Computed values

Within DFT-r2SCAN, orthorhombic ScCuIn2 in Cmcm, No. 63 is found to have an E_f of -0.33 eV per atom. Within r2SCAN+rVV10, ThPu2I6 in R3m is found to have a calculated VBM–CBM gap of 0.00 eV.